DFT-r2SCAN predicts that Li₂O₁₃Ti₆ [C2/m, no. 12] (for T = 300 K) has a frequency below which phonons contribute 50% of κL in 100 nm grains of 92 1/cm and a frequency below which phonons contribute 90% of κL in 100 nm grains of 303 1/cm.

r2SCAN+U gives Li7UO6 [R3] (at 300 K) a frequency below which phonons contribute 50% of κL in 100 nm grains of 67 1/cm and a frequency below which phonons contribute 90% of κL in 100 nm grains of 120 1/cm.

DFT-r2SCAN gives Ca2ScTaO6 [P21/m] (at 300 K) a frequency below which phonons contribute 50% of κL in 100 nm grains of 88 1/cm and a frequency below which phonons contribute 90% of κL in 100 nm grains of 331 1/cm.

DFT-r2SCAN gives AgCuGeHgS₄ [I4̄, no. 82] (for T = 300 K) a frequency below which phonons contribute 50% of κL in 100 nm grains of 30 1/cm and a frequency below which phonons contribute 90% of κL in 100 nm grains of 111 1/cm.

r2SCAN+U gives BaCoO₅Sr₂ [I4/mcm, no. 140] (for T = 300 K) a frequency below which phonons contribute 50% of κL in 100 nm grains of 66 1/cm and a frequency below which phonons contribute 90% of κL in 100 nm grains of 273 1/cm.

r2SCAN+U predicts that NiFeO(PO4) [Pnma] (at 300 K) has a frequency below which phonons contribute 50% of κL in 100 nm grains of 84 1/cm and a frequency below which phonons contribute 90% of κL in 100 nm grains of 233 1/cm.

DFT-r2SCAN predicts that InRh₅S₈ [F4̄3m, no. 216] (for T = 300 K) has a frequency below which phonons contribute 50% of κL in 100 nm grains of 66 1/cm and a frequency below which phonons contribute 90% of κL in 100 nm grains of 172 1/cm.

DFT-r2SCAN predicts that InSiO3 [P-31m] (at 300 K) has a frequency below which phonons contribute 50% of κL in 100 nm grains of 86 1/cm and a frequency below which phonons contribute 90% of κL in 100 nm grains of 372 1/cm.

r2SCAN+U predicts that Co₂FeGeO₆ [R3, no. 146] (for T = 600 K) has a frequency below which phonons contribute 50% of κL in 100 nm grains of 110 1/cm and a frequency below which phonons contribute 90% of κL in 100 nm grains of 233 1/cm.

DFT-r2SCAN gives BiCrGaO₆ [P4₂nm, no. 102] (for T = 600 K) a frequency below which phonons contribute 50% of κL in 100 nm grains of 85 1/cm and a frequency below which phonons contribute 90% of κL in 100 nm grains of 226 1/cm.

DFT-r2SCAN gives SrMoO4 [Cmcm] (at 300 K) a frequency below which phonons contribute 50% of κL in 100 nm grains of 61 1/cm and a frequency below which phonons contribute 90% of κL in 100 nm grains of 140 1/cm.

DFT-r2SCAN predicts that Sm3Cu3Sb4 [I-43d] (at 300 K) has a frequency below which phonons contribute 50% of κL in 100 nm grains of 50 1/cm and a frequency below which phonons contribute 90% of κL in 100 nm grains of 127 1/cm.

DFT-r2SCAN gives F₂Gd₂OSe [P6₃/m, no. 176] (for T = 300 K) a frequency below which phonons contribute 50% of κL in 100 nm grains of 66 1/cm and a frequency below which phonons contribute 90% of κL in 100 nm grains of 143 1/cm.

DFT-r2SCAN gives S₃Sc₂ [Pnma, no. 62] (for T = 600 K) a frequency below which phonons contribute 50% of κL in 100 nm grains of 80 1/cm and a frequency below which phonons contribute 90% of κL in 100 nm grains of 318 1/cm.

r2SCAN+rVV10 gives Ag₃Ga₂InSe₆ [I4̄, no. 82] (for T = 300 K) a frequency below which phonons contribute 50% of κL in 100 nm grains of 35 1/cm and a frequency below which phonons contribute 90% of κL in 100 nm grains of 95 1/cm.

DFT-r2SCAN predicts that Al₃Mg₂MnS₈ [R3̄m, no. 166] (for T = 600 K) has a frequency below which phonons contribute 50% of κL in 100 nm grains of 75 1/cm and a frequency below which phonons contribute 90% of κL in 100 nm grains of 224 1/cm.

DFT-r2SCAN gives PtS₂ [Fd3̄m, no. 227] (for T = 300 K) a frequency below which phonons contribute 50% of κL in 100 nm grains of 70 1/cm and a frequency below which phonons contribute 90% of κL in 100 nm grains of 143 1/cm.

r2SCAN+rVV10 gives O₃PdSe [C2/m, no. 12] (for T = 600 K) a frequency below which phonons contribute 50% of κL in 100 nm grains of 57 1/cm and a frequency below which phonons contribute 90% of κL in 100 nm grains of 249 1/cm.

r2SCAN+rVV10 predicts that Mn2Se3S [Pm] (at 600 K) has a frequency below which phonons contribute 50% of κL in 100 nm grains of 73 1/cm and a frequency below which phonons contribute 90% of κL in 100 nm grains of 119 1/cm.

r2SCAN+rVV10 predicts that CrMnRb₂S₄ [Fddd, no. 70] (for T = 300 K) has a frequency below which phonons contribute 50% of κL in 100 nm grains of 77 1/cm and a frequency below which phonons contribute 90% of κL in 100 nm grains of 182 1/cm.

DFT-r2SCAN predicts that B₆BaF₂O₂₄Si₃Y₆ [P3m1, no. 156] (for T = 600 K) has a frequency below which phonons contribute 50% of κL in 100 nm grains of 60 1/cm and a frequency below which phonons contribute 90% of κL in 100 nm grains of 255 1/cm.

DFT-r2SCAN gives B₆Ga₄O₁₅ [R3, no. 146] (for T = 300 K) a frequency below which phonons contribute 50% of κL in 100 nm grains of 79 1/cm and a frequency below which phonons contribute 90% of κL in 100 nm grains of 176 1/cm.

r2SCAN+U predicts that FeNi₂O₆Ta [R3, no. 146] (for T = 600 K) has a frequency below which phonons contribute 50% of κL in 100 nm grains of 78 1/cm and a frequency below which phonons contribute 90% of κL in 100 nm grains of 208 1/cm.

DFT-r2SCAN predicts that AlCu₂GaS₄ [I4̄2m, no. 121] (for T = 300 K) has a frequency below which phonons contribute 50% of κL in 100 nm grains of 60 1/cm and a frequency below which phonons contribute 90% of κL in 100 nm grains of 126 1/cm.